DFT results

We ran r2SCAN on half-Heusler ScNiSb and found that its unit-cell volume (Z = 4) is 224.4 Å³ and its volume per atom is 18.70 Å³.

When rhombohedral Li₈GeO₆ (R-3, no. 148) is calculated with rigid-ion Morse (force field), the unit-cell volume (hexagonal axes, Z = 3) is 372.9 Å³.

We ran LDA on cubic MgAg₂In (Fm-3m, no. 225) and found that its unit-cell volume (Z = 4) is 281.6 Å³.

We ran LDA on tetragonal MoTaNbC₃ (I4mm, no. 107) and found that its unit-cell volume is 125.9 Å³, its number of atoms in the cell is 12 and its volume per atom is 10.49 Å³.

We ran r2SCAN on tetragonal WCu₄Al₃ (I4/mmm, no. 139) and found that its unit-cell volume is 209.8 Å³ and its number of formula units Z is 2.

We ran PET-OMAD-S (machine-learned potential) on cubic W₄Ta₃Mo₉ (Pm-3m, no. 221) and found that its unit-cell volume is 252.3 Å³ and its number of formula units Z is 1.

When tetragonal Sr₃In (P4/mmm, no. 123) is calculated with PET-OMAD-S (machine-learned potential), the unit-cell volume (4 atoms) is 168.7 Å³ and the volume per atom is 42.17 Å³.

We ran AM05 on BaTe3 (P-421m) and found that its unit-cell volume is 267.4 Å³ and its number of atoms in the cell is 8.

We ran mBEEF on cubic ordered Hf₀.₅Ti₀.₅Mn₂ (F-43m, no. 216) (remark: doubtful) and found that its unit-cell volume (24 atoms) is 316.3 Å³.

We ran PET-MAD-S 1.6 (machine-learned potential) on Ga3PAsSb (Imm2) and found that its unit-cell volume is 285.6 Å³ and its number of atoms in the cell is 12.

When cubic LiYbSn (F-43m, no. 216) is calculated with PBE, the unit-cell volume (12 atoms) is 300.0 Å³.

When monoclinic InGa₆N₄Sb₃ (Cm, no. 8) is calculated with MACE-MPA-0 (machine-learned potential), the unit-cell volume (28 atoms) is 527.7 Å³.

When NbAu4 (I4/mmm) is calculated with r2SCAN, the unit-cell volume is 175.1 Å³, the number of atoms in the cell is 10 and the volume per atom is 17.51 Å³.

We ran PBEsol on cubic CsSnBr₃ (Pm-3m, no. 221) and found that its unit-cell volume is 190.4 Å³ and its number of atoms in the cell is 5.

We ran HSE06 on rhombohedral Ba₂AgP (R-3m, no. 166) and found that its unit-cell volume (hexagonal axes, 12 atoms) is 475.4 Å³.

We ran PET-MAD-S 1.6 (machine-learned potential) on rhombohedral Ba₂STe (R-3m, no. 166) and found that its unit-cell volume (hexagonal axes) is 454.4 Å³ and its number of formula units Z is 3.

We ran MS-B86bl on orthorhombic ZnSc₂In (Pmmm, no. 47) and found that its unit-cell volume (4 atoms) is 82.90 Å³.

We ran LDA on rhombohedral BaSrSe₂O₆ (R-3, no. 148) and found that its unit-cell volume (hexagonal axes) is 509.5 Å³ and its number of formula units Z is 3.

When monoclinic BiSbSeTe₂ (C2/m, no. 12) is calculated with r2SCAN+D3(BJ), the unit-cell volume is 639.0 Å³ and the number of atoms in the cell is 20.

When rhombohedral NaLiTaNbO₆ (R3, no. 146) is calculated with PBE, the unit-cell volume (hexagonal axes) is 350.5 Å³, the number of formula units Z is 3 and the volume per atom is 11.68 Å³.

We ran SevenNet-l3i5 (machine-learned potential) on tetragonal Pb₂ScNbO₆ (P4/mmm, no. 123) and found that its unit-cell volume (Z = 1) is 139.3 Å³ and its volume per atom is 13.93 Å³.

When triclinic V₂WSiGe₅ (P1, no. 1) is calculated with HSE06, the unit-cell volume is 127.5 Å³ and the number of atoms in the cell is 9.

We ran r2SCAN on tetragonal ZnNi₂Si₂ (I4/mmm, no. 139) and found that its unit-cell volume (Z = 2) is 133.3 Å³.

We ran r2SCAN on tetragonal ThRhSi (I4₁md, no. 109) and found that its unit-cell volume (Z = 4) is 250.1 Å³ and its volume per atom is 20.84 Å³.

We ran r2SCAN on hexagonal La₂Au₁₂Al₇ (P-6, no. 174) and found that its unit-cell volume is 392.7 Å³ and its number of formula units Z is 1.

We ran r2SCAN on hexagonal LuPdIn (P-62m, no. 189) and found that its unit-cell volume (9 atoms) is 186.5 Å³.

When tetragonal In₂NSb (P-4m2, no. 115) is calculated with r2SCAN, the unit-cell volume (4 atoms) is 96.02 Å³.

When orthorhombic Na₂NiO₂ (Immm, no. 71) is calculated with PBEsol, the unit-cell volume (Z = 2) is 122.3 Å³ and the volume per atom is 12.23 Å³.

We ran r2SCAN on rhombohedral NaLuO₂ (R-3m, no. 166) and found that its unit-cell volume (hexagonal axes) is 157.3 Å³ and its number of formula units Z is 3.

When monoclinic La₂Sn₂S₃OCl₂ (Pm, no. 6) is calculated with PBEsol, the unit-cell volume (Z = 1) is 283.2 Å³.

When WSnSi (Cm) is calculated with LDA, the unit-cell volume (24 atoms) is 387.2 Å³ and the volume per atom is 16.13 Å³.

We ran PBEsol on tetragonal NbZr₂GeO₈ (P-4m2, no. 115) and found that its unit-cell volume is 129.4 Å³, its number of atoms in the cell is 12 and its volume per atom is 10.78 Å³.